Crystal, Symmetry, Theory, Remark, Result
Nb3Ge2, P4/mbm, r2SCAN+D3(BJ), -, unit cell volume (Z = 2) 164.8 Å³
FeSbO4, Pmn2_1, r2SCAN+U, -, unit cell volume 135.7 Å³; number of atoms in the cell 12
Pd3PtCd2, P4/mmm, PET-OMat-S (machine-learned potential), -, unit cell volume (6 atoms) 100.6 Å³
C7H8N2O2, Cc, rVV10, -, unit cell volume 673.8 Å³; number of atoms in the cell 76
Sr4GeAs4, P-43n, r2SCAN+rVV10, -, unit cell volume (72 atoms) 2089 Å³
LaY2AlO6, Cmc21, r²SCAN, -, unit cell volume 553.1 Å³; number of atoms in the cell 40
Sc2Ir3Sn2, R3m, MACE-MPA-0 (machine-learned potential), -, unit cell volume (hexagonal axes) 390.3 Å³; number of atoms in the cell 21
SbAsSe3, P2_1/c, r2SCANh, -, unit cell volume 600.6 Å³; number of atoms in the cell 20; volume per atom 30.03 Å³
KRb3Pt2H4, P-4m2, GGA-PBEsol, -, unit cell volume (10 atoms) 253.0 Å³
defect chalcopyrite CdAl2Te4, I-4, HSEsol, -, unit cell volume 445.1 Å³; number of formula units Z 2; volume per atom 31.79 Å³
Sc2RhH2, I4/mmm, r2SCAN+rVV10, -, unit cell volume (10 atoms) 119.0 Å³
Li2Te, P4/nmm, r²SCAN, -, unit cell volume 128.9 Å³; number of formula units Z 2; volume per atom 21.49 Å³
Ca3O2, Cmcm, r²SCAN, -, unit cell volume (160 atoms) 3170 Å³
VTaO4, P-4m2, GGA-PBE, -, unit cell volume 61.31 Å³; number of atoms in the cell 6
Ho5Sb3, P6_3/mcm, r2SCAN+rVV10, -, unit cell volume 422.6 Å³; number of atoms in the cell 16; volume per atom 26.41 Å³
TiTa3B8, P6/mmm, r²SCAN, -, unit cell volume 107.5 Å³; number of atoms in the cell 12
K2LiLuF6, Fm-3m, r2SCAN0, -, unit cell volume 566.8 Å³; number of atoms in the cell 40
Hf2NbC2, R-3m, GGA-PBEsol, -, "unit cell volume (hexagonal axes, 15 atoms) 208.3 Å³; volume per atom 13.89 Å³"
SbSiSe4, P-1, r2SCAN+rVV10, -, unit cell volume 2043 Å³; number of atoms in the cell 72
GeSn3S5Te3, P3m1, r2SCAN+D3(BJ), -, unit cell volume 305.8 Å³; number of formula units Z 1
ZnIn2SnP4, I-42m, PBEsol+D3(BJ), -, unit cell volume (16 atoms) 369.8 Å³
Ni3O4, Fd-3m, GGA-PBEsol, -, unit cell volume (Z = 8) 514.4 Å³
Cd6SSe5, C2/m, LDA, -, unit cell volume 511.1 Å³; number of formula units Z 2
Na2WO4, Cmcm, PET-OMat-S (machine-learned potential), -, unit cell volume (Z = 4) 449.3 Å³
Cd5S2Te3, R-3m, r²SCAN, -, unit cell volume (hexagonal axes) 747.8 Å³; number of formula units Z 3
3R-CuInO2, -, r2SCAN-L, -, "unit cell volume (hexagonal axes, Z = 3) 167.0 Å³; volume per atom 13.92 Å³"
Rb2AgCl7, C2/m, PET-OMAD-S (machine-learned potential), -, unit cell volume 589.7 Å³; number of atoms in the cell 20; volume per atom 29.49 Å³
La3NiBi, Pnma, r2SCAN+rVV10, -, unit cell volume (20 atoms) 609.0 Å³
MoTaO4, P-42_1m, CHGNet 0.3.0 (machine-learned potential), doubtful: it relaxed to a cell whose proportions differ from the given one's by over 8%, unit cell volume 149.4 Å³; number of formula units Z 2
ThMo6Se8, R-3, r2SCAN+rVV10, -, unit cell volume (hexagonal axes) 922.0 Å³; number of atoms in the cell 45
VNi5In, P4/mmm, r²SCAN, -, unit cell volume (Z = 1) 90.58 Å³
NiCu5, R32, PET-OMat-S (machine-learned potential), -, unit cell volume (hexagonal axes) 208.9 Å³; number of formula units Z 3